Within r²SCAN with HSE06 band edges, an As dopant on a Ge site (AsGe) in GeTa2O6 [Cc, monoclinic] (in the growth that favours it most) is found to have a formation energy at the VBM for charge state +1 of -0.88 eV, a formation energy at the VBM for charge state 0 of 2.04 eV and a formation energy at the VBM for charge state -1 of 5.02 eV.
HfW2AlN4 [P3m1, trigonal] (on the lattice of NbW2AlN4) was studied in hybrid DFT (HSE06), where its D(E) averaged from about 0.2 eV below to about 0.2 eV above E_F equals 0.427 states/eV per atom.
Li4Mg2GeSe2 [P-3m1] was studied in r²SCANh, where its calculated minimum direct band gap equals 1.89 eV, its calculated band gap with SOC equals 1.11 eV, its density ρ equals 2.92 g/cm³ and its energy relative to competing phases equals 42 meV per atom.
Within DFT (r2SCAN), NaVTe3 [C2221, orthorhombic] is found to have an atomic volume of 30.3 Å³/atom.
Zr6SnN [R-3, rhombohedral] was studied in DFT (r2SCAN), where its ε_2 at 0.5 eV excluding the intraband (Drude) term equals 62, its ε_2 at 0.75 eV excluding the intraband (Drude) term equals 50, its ε_2 at 1 eV excluding the intraband (Drude) term equals 33, its ε_2 at 1.25 eV excluding the intraband (Drude) term equals 27, its ε_2 at 1.5 eV excluding the intraband (Drude) term equals 28 and its ε_2 at 2 eV excluding the intraband (Drude) term equals 22.
Within PBEsol+D3(BJ), ordered Rb0.6Li0.4I [Immm, orthorhombic] is found to have a ΔH_f of -1.83 eV/atom.
Within r²SCAN+U+rVV10, manganese hexafluorozirconate (MnZrF6) [C2/m, monoclinic] is found to have an electron effective mass at 8° from [101] of 2.8 m0, an effective mass of electrons along the crystallographic b axis of 5.1 m0 and an electron effective mass at 8° from [10−1] of 8.1 m0.
CoMo4S8 [P3m1, trigonal] was studied in DFT (PBEsol) (remark: the magnetic order is undecided), where its net spin moment equals 0.04 μB/atom.
FeTi2O5 [C2/c] (at 600 K) was studied in r²SCAN+U, where its median heat-carrier MFP equals 10 nm, its thermal-conductivity-weighted median phonon group velocity equals 3.7 km/s and its median phonon lifetime (heat-carrying modes) equals 2.2 ps.
ordered TaW2.5Mo2.5 [C2/m, monoclinic] was studied in DFT (r2SCAN), where its plasma energy ħω_p equals 6.35 eV, its rms electron group velocity at E_F equals 7.94 ×10⁵ m/s, its interconnect figure of merit ρλ equals 10.4 ×10⁻¹⁶ Ω m², its lowest free-carrier plasma energy equals 6.03 eV, its maximum plasma energy ħω_p equals 6.61 eV and its figure of merit ρλ along the optimal transport axis equals 9.60 ×10⁻¹⁶ Ω m².
Within PET-OMAD-S (machine-learned potential), BeCd4S5 [I-4m2, tetragonal] is found to have a lowest q = 0 optical phonon frequency ν_opt (minus sign if imaginary) of 40.95 cm⁻¹.
Within PET-OMat-S (machine-learned potential), InNi2Si2 [I4/mmm, tetragonal] is found to have an arithmetic mean of the Voigt and Reuss shear moduli of 8.76 GPa, a Young's modulus (Voigt–Reuss–Hill average) of 25.61 GPa, an elastic stiffness constant C11 of 130.6 GPa, an elastic stiffness constant C12 of 90.09 GPa, an elastic stiffness constant C13 of 95.08 GPa and an elastic stiffness constant C33 of 174.4 GPa.